DFT results

Within r2SCAN, Zr$_2$RhAu$_3$ in P4mm is found to have a reflectance at 450 nm of 53 %, a reflectance at 550 nm of 47 %, a reflectance at 633 nm of 48 % and a reflectance at 650 nm of 48 %.
Y$_2$PdSn$_3$ in Cm was studied in r2SCAN, where its B$_0$ equals 78 GPa.
Within HSE06, C24H24N4O4Si in P-1 is found to have a computed minimum vertical gap between the valence and conduction bands of 4.07 eV and a computed SOC-corrected band gap of 4.06 eV.
LaAu$_4$Ga$_2$Al in R-3m was studied in r2SCAN, where its Al quadrupolar coupling constant C$_Q$ (absolute value) equals 1.58 MHz and its maximum aluminum nuclear quadrupole resonance (NQR) frequency equals 0.474 MHz.
YNi2SiGe in P4/nmm (1 + 1 superlattice) was studied in LDA, where its computed E$_{gap}$ equals 0.00 eV.
MgTl$_2$HfTe$_4$ in P4$_2$/mcm was studied in TM, where its computed E$_{gap}$ equals 0.00 eV.
Fr4NpO5 in I4 was studied in r2SCAN+U, where its V$_{zz}$ at the Fr nucleus equals 27.5 ×10²¹ V/m² and its EFG asymmetry (Fr) equals 0.95.
Within r2SCAN+rVV10, Pd$_2$Te$_3$ in R-3c is found to have a N(E$_F$) of 0.48 per eV per atom.
Zn$_4$TeSe$_3$ in R3m was studied in r2SCAN and r2SCAN+rVV10, where its ordinary refractive index equals 2.616 and its refractive index for light polarized along the c axis equals 2.610.
Sr$_2$TaNbF$_{14}$ in Pm (under biaxial strain of -1.5% in the (001) plane) was studied in HSE06, where its computed E$_{gap}$ equals 6.94 eV.
Holes in Ba8Bi4H2O in I4/mmm was studied in r2SCAN + SOC (remark: The undoped crystal's own electrons and holes change the coefficient by 10 μV/K or more up to 10¹⁸ per cm³ at 600 K and up to 10¹⁹ at 900 K, and the second set's often at heavier doping and lower temperature too. Those values hang on the gap, and on giving electrons and holes the same relaxation time. r2SCAN usually makes a gap too narrow), where its Seebeck coefficient α for a doping density of 1e+18/cm³ at 900 K equals 87 μV K⁻¹, its Seebeck coefficient α for a doping density of 1e+19/cm³ at 900 K equals 226 μV K⁻¹ and its Seebeck coefficient α for a doping density of 1e+20/cm³ at 900 K equals 138 μV K⁻¹.
Within r2SCAN+rVV10 shifted to the HSE06 gap, K$_2$NaAlP$_2$ in Ibam is found to have a n (E ∥ a, λ = 589 nm) of 2.58, a real part of the refractive index for E ∥ b at 589 nm of 2.58 and an index of refraction for c-polarized light (589 nm) of 2.67.
K2Pb2Te2S in C2/m was studied in r2SCAN + SOC, where its spin-orbit-induced spin splitting in the valence band equals 0.00 meV, its k-linear spin-splitting coefficient of the valence band equals 0.00 eV Å, its conduction-band spin splitting equals 0.00 meV and its linear spin-splitting coefficient of the conduction band equals 0.00 eV Å.
B4As3P in Pmn21 was studied in the RPA on the rivals' mixture (on r2SCAN's orbitals), where its RPA energy with respect to decomposition products equals -8 meV per atom.
2H-tantalum disulfide (under biaxial strain of +3% in the (0001) plane) was studied in MS1, where its average DOS within approximately ±0.2 eV of the Fermi level equals 0.861 states/eV per atom.
Within HSE06, MnV$_2$(PO$_4$)$_3$ in C2/c is found to have a highest Mn on-site moment magnitude within atom-centered spheres of 4.35 Bohr magnetons and a highest V on-site moment magnitude within atom-centered spheres of 1.18 Bohr magnetons.
Within r2SCAN shifted to the HSE06 gap, sodium orthogermanate in P-1 is found to have a n$_∞$ of 1.59, a high-frequency dielectric constant of 2.52, a n at 589 nm of 1.61, a static electronic birefringence of 0.008, a birefringence (λ = 589 nm) of 0.008 and an Abbe number of 37.
Within r2SCAN, Pt$_{19}$Ge$_{12}$ in C2 is found to have a mean atomic volume of 16.6 A^3/atom.
CsAtF$_2$ in R-3m was studied in r2SCAN, where its average Bader volume per Cs atom equals 38.2 Å^3, its average Bader volume per At atom equals 53.8 Å^3 and its average Bader volume per F atom equals 17.5 Å^3.
BaZn$_2$Si$_2$O$_7$ in Cmcm (applied [100]–[001] shear of +4.5%) was studied in mTASK, where its computed E$_{gap}$ equals 5.94 eV.
Within r2SCAN, Pd6Bi2P in Fm-3m is found to have a N(E$_F$) of 0.26 per eV per atom.
Within revPBE+D3, CeIr2 in Fd-3m is found to have a magnetic moment per atom of 0.00 μ_B/atom.
Na incorporated on the Zn sublattice paired with a Zn monovacancy in zinc-blende ZnS was studied in HSE06 (remark: the host may rearrange around Na_Zn–v_Zn(0); Na_Zn–v_Zn can rearrange into a lower defect), where its pair binding energy for neutral defects (energy cost of separating the pair) equals 1.36 eV.
Within SOGGA, Y3RhGa3Si2 in P-62m is found to have an E$_{form}$ of -0.88 eV per atom.
VRuAgZn in F-43m was studied in MACE-MPA-0 (machine-learned potential), where its lowest Γ-point phonon frequency excluding acoustic modes (imaginary reported as negative) equals 129.6 cm⁻¹.
Within r2SCAN+rVV10, K$_2$TaI$_2$Br$_4$ in P-1 is found to have an E(VB) − E(VB−1) in the spin channel of the valence-band maximum of 1.71 eV.
Within PBEsol, with HSE06's band energies, wurtzite beryllium telluride (carriers: electrons) is found to have a percentage of n-type resistivity due to acoustic-phonon scattering, rounded to the nearest 5% of 40 % and a DOS effective mass m*$_d$ of electrons with HSE06 band energies of 1.36 m_e.
Within r2SCAN+rVV10, Sr$_2$AgAu$_4$Sb$_3$ in P-4m2 is found to have a n(Ag 4d) per atom summed over filled states of 9.9, a centroid of the occupied Ag 4d PDOS (E$_F$ = 0) of -4.79 eV, a n(Au 5d) per atom summed over filled states of 9.7, a centroid of the occupied Au 5d PDOS (E$_F$ = 0) of -5.09 eV, a n(Sb 5s) per atom summed over filled states of 1.8 and a centroid of the occupied Sb 5s PDOS (E$_F$ = 0) of -9.98 eV.
Within r2SCAN, LBO (lithium triborate) in Pna2$_1$ (calculated at 300 K) is found to have a lattice thermal conductivity (κ$_l$) along [100] of 4.9 W/m-K, a LTC along the b-axis of 5.2 W/m-K and a lattice thermal conductivity along the c axis of 6.9 W/m-K. In experiments on it, the thermal conductivity is 3.5 W/(m K) (single crystal).
Ta incorporated on the Ti sublattice in a sheet of titanium disulfide (Ta doping level: 11.1%) was studied in GFN1-xTB (tight binding), where its average DOS within approximately ±0.4 eV of the Fermi level equals 1.464 states/eV per atom.
Within r2SCAN+rVV10 with HSE06 band edges, interstitial S in Sb2Te2S in R-3m (in the growth that favours it most) is found to have a defect formation energy ΔH$_D$,q (q = +2, E$_F$ = E$_V$) of 1.93 eV, a defect formation energy ΔH$_D$,q (q = +1, E$_F$ = E$_V$) of 2.14 eV, a defect formation energy ΔH$_D$,q (q = 0, E$_F$ = E$_V$) of 1.98 eV, a defect formation energy ΔH$_D$,q (q = -1, E$_F$ = E$_V$) of 2.78 eV and a defect formation energy ΔH$_D$,q (q = -2, E$_F$ = E$_V$) of 3.37 eV.
Within PBEsol, LaLuS$_2$ in R-3m is found to have an E$_{form}$ of -2.13 eV per atom.